| crystal | symmetry | method | remark | result |
|---|---|---|---|---|
| Cs2AgNbSe4 | Fddd | r²SCAN+rVV10 | - | elastic constant (C44) 2.6 GPa; elastic constant (C55) 2.7 GPa; elastic constant (C66) 13.5 GPa |
| Fe2Mn4GeSi | P-4m2 | r²SCAN | - | elastic constant (C11) 167 GPa; elastic constant (C12) 129 GPa; elastic constant (C13) 60.0 GPa; elastic constant (C33) 196 GPa; elastic constant (C44) 81.4 GPa; elastic constant (C66) 150 GPa |
| Ir2VTa | P4/mmm | r²SCAN | - | elastic constant (C11) 518 GPa; elastic constant (C12) 136 GPa; elastic constant (C13) 211 GPa; elastic constant (C33) 471 GPa; elastic constant (C44) 152 GPa; elastic constant (C66) 79.9 GPa |
| Pt5P2 | C2/c | r²SCAN | - | elastic constant (C44) 54.8 GPa; elastic constant (C55) 73.0 GPa; elastic constant (C66) 61.2 GPa; elastic constant (C15) 21.0 GPa; elastic constant (C25) -6.7 GPa; elastic constant (C35) 2.1 GPa |
| scheelite-type potassium periodate | - | r²SCAN | - | elastic constant (C11) 42.4 GPa; elastic constant (C12) 20.5 GPa; elastic constant (C13) 16.7 GPa; elastic constant (C33) 41.8 GPa; elastic constant (C44) 15.9 GPa; elastic constant (C66) 18.3 GPa |
| Mg3Ag4Al4 | Immm | r²SCAN | - | elastic constant (C11) 106 GPa; elastic constant (C12) 57.5 GPa; elastic constant (C13) 52.2 GPa; elastic constant (C22) 126 GPa; elastic constant (C23) 52.1 GPa; elastic constant (C33) 121 GPa |
| C12H12N2O2 | P21/c | r²SCAN+rVV10 | - | elastic constant (C46) 2.0 GPa |
| zirconium | Ibam | r²SCAN | - | elastic constant (C44) 31.8 GPa; elastic constant (C55) 42.4 GPa; elastic constant (C66) 21.0 GPa |
| CuGd2KSe4 | Cmcm | r²SCAN+rVV10 | - | elastic constant (C44) 19.8 GPa; elastic constant (C55) 27.1 GPa; elastic constant (C66) 40.5 GPa |
| In3Se2 | Fdd2 | r²SCAN+rVV10 | - | elastic constant (C44) 13.3 GPa; elastic constant (C55) 4.7 GPa; elastic constant (C66) 25.7 GPa |
| C10H5ClO3 | P-1 | r²SCAN+rVV10 | - | elastic constant (C11) 34.9 GPa; elastic constant (C12) 7.0 GPa; elastic constant (C13) 8.6 GPa; elastic constant (C22) 19.7 GPa; elastic constant (C23) 7.3 GPa; elastic constant (C33) 37.0 GPa |
| C5H8NO4Tl | P21 | r²SCAN+rVV10 | - | elastic constant (C46) 0.2 GPa |
| strontium zinc oxide | Pnma | r²SCAN | - | elastic constant (C11) 170 GPa; elastic constant (C12) 54.2 GPa; elastic constant (C13) 55.4 GPa; elastic constant (C22) 224 GPa; elastic constant (C23) 65.7 GPa; elastic constant (C33) 198 GPa |
| C24H26N4O6S2 | P-1 | r²SCAN+rVV10 | - | elastic constant (C45) 4.5 GPa; elastic constant (C46) -4.2 GPa; elastic constant (C56) -4.0 GPa |
| Au5Pt3 | Cmmm | r²SCAN | - | elastic constant (C44) 40.6 GPa; elastic constant (C55) 43.8 GPa; elastic constant (C66) 44.2 GPa |
| arsenic pentafluoride | P63/mmc | r²SCAN+rVV10 | - | elastic constant (C11) 31.4 GPa; elastic constant (C12) 14.2 GPa; elastic constant (C13) 3.1 GPa; elastic constant (C33) 40.3 GPa; elastic constant (C44) 1.9 GPa |
| Mn5SnP6O24 | P1 | r²SCAN+U | - | elastic constant (C11) 228 GPa; elastic constant (C12) 96.0 GPa; elastic constant (C13) 97.1 GPa; elastic constant (C22) 204 GPa; elastic constant (C23) 98.3 GPa; elastic constant (C33) 203 GPa |
| LaScGa4 | P6/mmm | r²SCAN | - | elastic constant (C11) 150 GPa; elastic constant (C12) 36.7 GPa; elastic constant (C13) 68.7 GPa; elastic constant (C33) 73.9 GPa; elastic constant (C44) 70.4 GPa |
| Sr3Ge2B6O16 | P-1 | r²SCAN | - | elastic constant (C11) 181 GPa; elastic constant (C12) 53.3 GPa; elastic constant (C13) 57.9 GPa; elastic constant (C22) 139 GPa; elastic constant (C23) 50.2 GPa; elastic constant (C33) 203 GPa |
| Sr4Bi3 | I-43d | r²SCAN+rVV10 | - | elastic constant (C11) 66.0 GPa; elastic constant (C12) 16.6 GPa; elastic constant (C44) 12.4 GPa |
| zirconium tritelluride | Cmcm | r²SCAN+rVV10 | elastically unstable | elastic constant (C44) 15.0 GPa; elastic constant (C55) 11.2 GPa; elastic constant (C66) -7.3 GPa |
| Ba3Ag2Al4 | C2/m | r²SCAN | - | elastic constant (C46) -1.4 GPa |
| C12H6CdF2N2O4 | C2/c | r²SCAN+rVV10 | elastically unstable | elastic constant (C11) 105 GPa; elastic constant (C12) 31.2 GPa; elastic constant (C13) 32.3 GPa; elastic constant (C22) 22.5 GPa; elastic constant (C23) 13.5 GPa; elastic constant (C33) 57.3 GPa |
| Zr6GaN4 | Cmcm | r²SCAN | - | elastic constant (C44) 97.7 GPa; elastic constant (C55) 122 GPa; elastic constant (C66) 146 GPa |
| alpha-zirconium(IV) sulfate | - | r²SCAN | - | elastic constant (C11) 136 GPa; elastic constant (C12) 56.8 GPa; elastic constant (C13) 55.6 GPa; elastic constant (C22) 155 GPa; elastic constant (C23) 51.6 GPa; elastic constant (C33) 127 GPa |
| Ba4YMg5 | P4/mmm | r²SCAN | - | elastic constant (C11) 28.2 GPa; elastic constant (C12) 15.5 GPa; elastic constant (C13) 15.8 GPa; elastic constant (C33) 29.4 GPa; elastic constant (C44) 20.2 GPa; elastic constant (C66) 23.0 GPa |
| C14H26AuF6N10Ni2O4P | P-1 | r²SCAN+rVV10 | - | elastic constant (C24) 0.7 GPa; elastic constant (C25) 0.0 GPa; elastic constant (C26) 2.0 GPa; elastic constant (C34) -2.8 GPa; elastic constant (C35) -2.2 GPa; elastic constant (C36) 0.9 GPa |
| EuPt2Si2 | I4/mmm | r²SCAN | elastically unstable | elastic constant (C11) 196 GPa; elastic constant (C12) 64.8 GPa; elastic constant (C13) 101 GPa; elastic constant (C33) 215 GPa; elastic constant (C44) 76.7 GPa; elastic constant (C66) -5.8 GPa |
| Ag2CuN4O12 | P-1 | r²SCAN | - | elastic constant (C45) 1.4 GPa; elastic constant (C46) -1.0 GPa; elastic constant (C56) -4.6 GPa |
| YCrF6 | C2/m | r²SCAN+U+rVV10 | elastically unstable | elastic constant (C11) 187 GPa; elastic constant (C12) 0.1 GPa; elastic constant (C13) 107 GPa; elastic constant (C22) 60.7 GPa; elastic constant (C23) -0.4 GPa; elastic constant (C33) 143 GPa |
| CsCl-type europium selenide | - | r²SCAN+rVV10 | - | elastic constant (C11) 140 GPa; elastic constant (C12) 10.8 GPa; elastic constant (C44) 7.9 GPa |
| Pt3Pd7 | C2/m | r²SCAN | - | elastic constant (C44) 87.4 GPa; elastic constant (C55) 42.1 GPa; elastic constant (C66) 88.8 GPa; elastic constant (C15) 16.0 GPa; elastic constant (C25) -4.2 GPa; elastic constant (C35) -19.2 GPa |